## Co3PdSiGe3 (space group No. 8), substitutional In on the Pd site (In_{Pd}), substituted fraction x = 1/4
HSE06 results
remark: doubtful: it includes the strain energy of another functional's geometry
ΔE_sub: 2.22 eV